Simulation summary

According to r2SCAN, cubic Cr-Al compound CrAl7 (Fm-3m) has an unscreened free-carrier plasma energy ħω_p of 6.70 eV, a lowest-energy plasmon of 16.36 eV, a negative of the ratio of the real to the imaginary part of the permittivity at 633 nm of 0.55, a total solar absorptance of an opaque surface of 24 %, a fraction of daylight transmitted by a 10-nm-thick film of 10 % and an avg. Im ε_inter for λ from 800 to 2500 nm of 68.

At the r2SCAN level, Sr3Ga2Ge2 (C2/m) shows an unscreened free-carrier plasma energy ħω_p of 2.80 eV, a lowest of the three principal unscreened plasma energies of 1.86 eV, a lowest-energy plasmon of 12.04 eV, a total solar absorptance of an opaque surface of 57 %, a fraction of daylight transmitted by a 10-nm-thick film of 34 % and a spectral width of the hyperbolic regime of 0.08 eV.

At the r2SCAN level, tetragonal ordered SrPd2As0.5P1.5 (P-4m2) shows an unscreened free-carrier plasma energy ħω_p of 4.09 eV, a lowest of the three principal unscreened plasma energies of 2.54 eV, a lowest-energy plasmon of 15.07 eV, a negative of the ratio of the real to the imaginary part of the permittivity at 633 nm of 0.85, a total solar absorptance of an opaque surface of 39 % and a fraction of daylight transmitted by a 10-nm-thick film of 50 %.

At the r2SCAN level, cubic Sc-Zr-Rh-Zn compound ScZrRhZn (F-43m) shows an unscreened free-carrier plasma energy ħω_p of 3.50 eV, a lowest-energy plasmon of 13.89 eV, a negative of the ratio of the real to the imaginary part of the permittivity at 633 nm of 0.09, a total solar absorptance of an opaque surface of 44 %, a fraction of daylight transmitted by a 10-nm-thick film of 42 % and an avg. Im ε_inter for λ from 800 to 2500 nm of 41.

At the r2SCAN level, orthorhombic actinium rhodium silicide AcRh2Si (Cmcm) shows an unscreened free-carrier plasma energy ħω_p of 3.23 eV, a lowest of the three principal unscreened plasma energies of 2.42 eV, a lowest-energy plasmon of 12.34 eV, a total solar absorptance of an opaque surface of 45 %, a fraction of daylight transmitted by a 10-nm-thick film of 25 % and a spectral width of the hyperbolic regime of 0.00 eV.

According to r2SCAN, tetragonal calcium aluminum germanide Ca2AlGe2 (P4/mbm) has an unscreened free-carrier plasma energy ħω_p of 3.60 eV, a lowest of the three principal unscreened plasma energies of 3.16 eV, a lowest-energy plasmon of 14.02 eV, a total solar absorptance of an opaque surface of 49 %, a fraction of daylight transmitted by a 10-nm-thick film of 24 % and a spectral width of the hyperbolic regime of 0.24 eV.

According to r2SCAN, tetragonal La-Ag-Zn compound La2AgZn7 (P-4m2) has an unscreened free-carrier plasma energy ħω_p of 4.18 eV, a lowest of the three principal unscreened plasma energies of 3.53 eV, a lowest-energy plasmon of 12.17 eV, a negative of the ratio of the real to the imaginary part of the permittivity at 633 nm of 0.60, a total solar absorptance of an opaque surface of 32 % and a fraction of daylight transmitted by a 10-nm-thick film of 29 %.

At the r2SCAN level, orthorhombic lanthanum iridium boride LaIrB (Cmce) shows an unscreened free-carrier plasma energy ħω_p of 2.61 eV, a lowest of the three principal unscreened plasma energies of 2.41 eV, a lowest-energy plasmon of 11.81 eV, a total solar absorptance of an opaque surface of 51 %, a fraction of daylight transmitted by a 10-nm-thick film of 31 % and a spectral width of the hyperbolic regime of 0.00 eV.

At the r2SCAN level, tetragonal Sr-Y-Pd compound SrY4Pd5 (P4/mmm) shows an unscreened free-carrier plasma energy ħω_p of 5.08 eV, a lowest of the three principal unscreened plasma energies of 3.96 eV, a lowest-energy plasmon of 10.96 eV, a negative of the ratio of the real to the imaginary part of the permittivity at 633 nm of 0.69, a total solar absorptance of an opaque surface of 40 % and a fraction of daylight transmitted by a 10-nm-thick film of 48 %.

According to r2SCAN, monoclinic Sc-Ag-Ga compound Sc2AgGa2 (C2/m) has an unscreened free-carrier plasma energy ħω_p of 2.89 eV, a lowest of the three principal unscreened plasma energies of 2.19 eV, a lowest-energy plasmon of 13.27 eV, a negative of the ratio of the real to the imaginary part of the permittivity at 633 nm of 0.11, a total solar absorptance of an opaque surface of 44 % and a fraction of daylight transmitted by a 10-nm-thick film of 35 %.

According to r2SCAN+rVV10, BaInBi4 (F-43m) has an unscreened free-carrier plasma energy ħω_p of 5.23 eV, a lowest-energy plasmon of 11.06 eV, a negative of the ratio of the real to the imaginary part of the permittivity at 633 nm of 0.43, a total solar absorptance of an opaque surface of 29 %, a fraction of daylight transmitted by a 10-nm-thick film of 23 % and an avg. Im ε_inter for λ from 800 to 2500 nm of 54.

At the r2SCAN level, Nb4InSnC2 (P-6m2) shows an unscreened free-carrier plasma energy ħω_p of 4.56 eV, a lowest of the three principal unscreened plasma energies of 2.23 eV, a lowest-energy plasmon of 17.62 eV, a total solar absorptance of an opaque surface of 44 %, a fraction of daylight transmitted by a 10-nm-thick film of 26 % and a spectral width of the hyperbolic regime of 0.00 eV.